Computed values

Formula & Space group & Functional & Remark & Most negative phonon frequency [cm^-1] \\
\hline
Ag2VF8 & C2/m & r²SCAN+rVV10 & has imaginary modes & -66 \\